intermetallic Pd2AgGa2 [No. 127] / DFT (r2SCAN) / ⟨V_Bader⟩(Pd): 17.3 Å^3 / ⟨V_Bader⟩(Ag): 17.6 Å^3 / ⟨V_Bader⟩(Ga): 12.4 Å^3
Zn2MnAs2O8 [No. 2] / r²SCAN+U / ⟨V_Bader⟩(Zn): 9.9 Å^3 / ⟨V_Bader⟩(Mn): 12.0 Å^3 / ⟨V_Bader⟩(As): 7.4 Å^3 / ⟨V_Bader⟩(O): 14.3 Å^3
intermetallic Y4Cu3Al [No. 25] / DFT (r2SCAN) / ⟨V_Bader⟩(Y): 18.3 Å^3 / ⟨V_Bader⟩(Cu): 26.2 Å^3 / ⟨V_Bader⟩(Al): 27.9 Å^3
HfPd8In2 [C2/m] / DFT (r2SCAN) / ⟨V_Bader⟩(Hf): 12.4 Å^3 / ⟨V_Bader⟩(Pd): 16.8 Å^3 / ⟨V_Bader⟩(In): 15.3 Å^3
Hf2MnFe5B2 [P4/mbm] / DFT (r2SCAN) / ⟨V_Bader⟩(Hf): 12.3 Å^3 / ⟨V_Bader⟩(Mn): 12.4 Å^3 / ⟨V_Bader⟩(Fe): 12.3 Å^3 / ⟨V_Bader⟩(B): 9.4 Å^3
FrLiCm2O4 [Cmcm] / DFT (r2SCAN) / ⟨V_Bader⟩(Fr): 33.2 Å^3 / ⟨V_Bader⟩(Li): 2.9 Å^3 / mean Bader volume per curium atom: 18.3 Å^3 / ⟨V_Bader⟩(O): 15.3 Å^3
lanthanum yttrium zinc telluride La2YZnTe5 [No. 36] / r²SCAN+rVV10 / ⟨V_Bader⟩(La): 23.8 Å^3 / ⟨V_Bader⟩(Y): 16.5 Å^3 / ⟨V_Bader⟩(Zn): 15.6 Å^3 / ⟨V_Bader⟩(Te): 39.0 Å^3
KHgCo2Cl8 [P-1] / r²SCAN+U+rVV10 / ⟨V_Bader⟩(K): 23.2 Å^3 / ⟨V_Bader⟩(Hg): 19.4 Å^3 / ⟨V_Bader⟩(Co): 12.1 Å^3 / ⟨V_Bader⟩(Cl): 29.4 Å^3